DFT results

LaB3O6 (space group C2/c), at 300 K | DFT (r2SCAN) | median free path ℓ of the phonons that carry heat: 14 nm | median vg of heat-carrying phonons: 3.5 km/s | κ-weighted median phonon relaxation time: 4.6 ps
GaThO (space group R-3m) | DFT (PBEsol) | formation energy: -2.02 eV/atom
film of cubic HfN (100) on hexagonal Tb (0001) | r²SCAN+rVV10 | ideal work of separation: 2.45 J/m² | d_min (film–substrate): 2.58 Å | contact potential difference: -1.16 eV
YRh2Si (space group P6_3/mmc) | DFT (r2SCAN) | 4d-projected local density of states at the Fermi level per eV per yttrium atom: 0.29 | 4d-projected local density of states at the Fermi level per eV per rhodium atom: 0.28 | 3p-projected local density of states at the Fermi level per eV per silicon atom: 0.30
ScNbFe2 (space group Fm-3m) | DFT (r2SCAN) | formation energy: 0.05 eV/atom
CuAu (101)/molybdenum disilicide-structured MoSi2 (101) interface | r²SCAN+rVV10 | ideal work of separation: 2.92 J/m² | metal–substrate work of adhesion Wa (not exceeding 2σ_metal): 2.81 J/m² | θc: 0 ° | vertical distance across the interface: 1.82 Å
Ag2CdSiS4 (space group Pmn2_1) | DFT (LDA) | orientationally averaged effective hole mass (harmonic average): 0.877 m0
La2ScSi2 (space group P4/mbm) | DFT (r2SCAN) | closest Si–Si contact distance: 2.47 Å | nearest-neighbour Sc–Si distance: 3.00 Å | nearest-neighbour La–Si distance: 3.15 Å
La2InGe3Al4 (space group Amm2) | DFT (r2SCAN) (remark: without LO-TO splitting) | top zone-centre optical mode: 305 cm^-1
Lu3AlC2F4 (space group Cm), in the unit cell of Lu3ScC2F4 | DFT (r2SCAN) | lowest zone-center optical phonon frequency (negative if imaginary): -206.5 cm^-1 | orientationally averaged electronic relative permittivity εr,∞: 4.835 | n_avg (long-wavelength limit, mean over directions): 2.199
SrCu6As2 (space group P4/mmm) | DFT (r2SCAN) (remark: metallic, and in good metals electrons carry most of the heat) | Pugh's ratio B/G: 2.76 | longitudinal sound velocity: 4.06 km/s | shear wave velocity: 2.01 km/s | mean acoustic wave velocity: 2.25 km/s | Debye temp.: 266 K | κL,min: 0.71 W m⁻¹ K⁻¹
AlSiP3 (space group Pnma) | r²SCAN shifted to the HSE06 gap | calculated absorption edge offset above Eg: 1.42 eV | direct absorption onset at α = 10 μm⁻¹: 2.83 eV | absorption coefficient at 589 nm from direct transitions: 0.36 per μm | ideal PCE at 0.5 μm absorber thickness (direct transitions only): 5.3 %